Computed values

With DFT-r2SCAN, we obtain for Ta4CrMn3 [#123] an energy above hull of 20 meV/atom, a cohesive energy of 5.70 eV/atom, a states at Fermi level of 0.32 per eV per atom, an unenhanced Sommerfeld coefficient of 6.00 mJ/(mol K²), a density of 13.66 g/cm³ and a formation energy with spin-orbit coupling of -0.092 eV/atom.
With DFT-r2SCAN, we obtain for YCu9Ga2 [I41/amd] an energy above hull of 35 meV/atom, a cohesive energy of 3.91 eV/atom, a states at Fermi level of 0.45 per eV per atom, an unenhanced Sommerfeld coefficient of 12.6 mJ/(mol K²) and a density of 8.15 g/cm³.
With PBEsol+DMFT, we obtain for BaSrCo4P8 [P4/mmm] (at 3 GPa) an electronic heat capacity coefficient γ of 24.16 mJ/(mol K²).
Calculations on SrSnIrO6 [#163] with DFT-r2SCAN yield a vibrational entropy (50 K) of 18.0 J/(mol K), a vibrational entropy (100 K) of 54.9 J/(mol K), a vibrational entropy (200 K) of 126.9 J/(mol K), a vibrational entropy (298 K) of 188.1 J/(mol K), a vibrational entropy (600 K) of 323.1 J/(mol K) and a vibrational entropy (1000 K) of 432.0 J/(mol K).
Calculations on Co4PdIn5 [P4/mmm] with DFT-r2SCAN yield an energy above hull of 187 meV/atom, a cohesive energy of 3.47 eV/atom, a states at Fermi level of 0.45 per eV per atom, an unenhanced Sommerfeld coefficient of 10.6 mJ/(mol K²) and a density of 9.67 g/cm³.
Calculations on CaLa5Au6 [#71] with DFT-r2SCAN yield an energy above hull of 50 meV/atom, a cohesive energy of 4.37 eV/atom, a states at Fermi level of 0.76 per eV per atom, an unenhanced Sommerfeld coefficient of 21.6 mJ/(mol K²), a density of 10.05 g/cm³ and a formation energy with spin-orbit coupling of -0.861 eV/atom.
Calculations on Fe2TaIn [Fm-3m] with DFT-r2SCAN yield an energy above hull of 101 meV/atom, a cohesive energy of 4.88 eV/atom, a states at Fermi level of 0.36 per eV per atom, an unenhanced Sommerfeld coefficient of 3.36 mJ/(mol K²), a density of 11.27 g/cm³ and a formation energy with spin-orbit coupling of 0.037 eV/atom.
With DFT-r2SCAN, we obtain for Ba2AuIn5 [Cmcm] an energy above hull of 49 meV/atom, a cohesive energy of 3.02 eV/atom, a states at Fermi level of 0.37 per eV per atom, an unenhanced Sommerfeld coefficient of 6.96 mJ/(mol K²), a density of 7.21 g/cm³ and a formation energy with spin-orbit coupling of -0.587 eV/atom.
Calculations on CaMn3N3 [#11] with DFT-r2SCAN yield an energy above hull of 0.0 meV/atom, a cohesive energy of 4.51 eV/atom, a states at Fermi level of 0.25 per eV per atom, an unenhanced Sommerfeld coefficient of 4.20 mJ/(mol K²) and a density of 5.06 g/cm³.
Calculations on ScWMoO6 [#163] with r2SCAN+U yield an isochoric heat capacity (50 K) of 18.9 J/(mol K), an isochoric heat capacity (100 K) of 57.6 J/(mol K), an isochoric heat capacity (200 K) of 127.8 J/(mol K), an isochoric heat capacity (298 K) of 166.5 J/(mol K), an isochoric heat capacity (600 K) of 206.1 J/(mol K) and an isochoric heat capacity (1000 K) of 217.8 J/(mol K).
With PBEsol+DMFT, we obtain for Sc4Co2Sn5 [#12] an electronic heat capacity coefficient γ of 19.39 mJ/(mol K²).
With r2SCAN, harmonic, at constant volume, we obtain for FeCo2Pd2Pt [#38] a harmonic heat capacity at 298 K by r2SCAN of 141.6 J/(mol K).
Calculations on PdAg5 [Cmmm] with PBEsol+DMFT yield an electronic heat capacity coefficient γ of 3.834 mJ/(mol K²).
In experiments on NbC (Fm-3m), the heat capacity is 8.92 cal/(mol K) (298 K). With r2SCAN, harmonic, at constant volume, we obtain for rock-salt NbC [#225] a harmonic heat capacity at 298 K by r2SCAN of 37.0 J/(mol K).
With DFT-r2SCAN, we obtain for SrLaGe4 [I-4m2] an energy above hull of 22 meV/atom, a cohesive energy of 4.19 eV/atom, a states at Fermi level of 0.33 per eV per atom, an unenhanced Sommerfeld coefficient of 4.68 mJ/(mol K²) and a density of 5.79 g/cm³.
With DFT-r2SCAN, we obtain for CaAg3In2 [C2/m] an energy above hull of 34 meV/atom, a cohesive energy of 2.84 eV/atom, a states at Fermi level of 0.35 per eV per atom, an unenhanced Sommerfeld coefficient of 4.92 mJ/(mol K²) and a density of 7.47 g/cm³.
With DFT-r2SCAN, we obtain for Pd5Au6In [#65] an energy above hull of 40 meV/atom, a cohesive energy of 3.82 eV/atom, a states at Fermi level of 0.39 per eV per atom, an unenhanced Sommerfeld coefficient of 10.9 mJ/(mol K²), a density of 15.28 g/cm³ and a formation energy with spin-orbit coupling of -0.206 eV/atom.
With DFT-r2SCAN, we obtain for Mg3Rh3Ga2B [#189] an energy above hull of 66 meV/atom, a cohesive energy of 4.22 eV/atom, a states at Fermi level of 0.30 per eV per atom, an unenhanced Sommerfeld coefficient of 6.39 mJ/(mol K²) and a density of 6.97 g/cm³.
With DFT-r2SCAN, we obtain for Zr2Se2S [#12] an energy above hull of 20 meV/atom, a cohesive energy of 5.55 eV/atom, a states at Fermi level of 0.50 per eV per atom, an unenhanced Sommerfeld coefficient of 5.90 mJ/(mol K²) and a density of 5.56 g/cm³.
Calculations on Ag3In2 [#164] with DFT-r2SCAN yield an energy above hull of 24 meV/atom, a cohesive energy of 2.72 eV/atom, a states at Fermi level of 0.25 per eV per atom, an unenhanced Sommerfeld coefficient of 2.90 mJ/(mol K²) and a density of 8.71 g/cm³.
Calculations on Ce2TiPdAs2O2 [#115] with DFT-r2SCAN yield an energy above hull of 0.0 meV/atom, a cohesive energy of 5.76 eV/atom, a states at Fermi level of 0.26 per eV per atom, an unenhanced Sommerfeld coefficient of 4.88 mJ/(mol K²) and a density of 6.98 g/cm³.
With r2SCAN, quasi-harmonic to first order, at constant pressure, with the electrons' part, if any, we obtain for Fe5Co24 [#217] a heat capacity at constant pressure at 300 K by r2SCAN of 699 J/(mol K).
With PBEsol+DMFT, we obtain for La2Ir3NiP4 [#115] an electronic heat capacity coefficient γ of 13.95 mJ/(mol K²).
With DFT-r2SCAN, we obtain for TiCu4ZnAl2 [#141] an energy above hull of 65 meV/atom, a cohesive energy of 3.83 eV/atom, a states at Fermi level of 0.19 per eV per atom, an unenhanced Sommerfeld coefficient of 3.52 mJ/(mol K²) and a density of 6.66 g/cm³.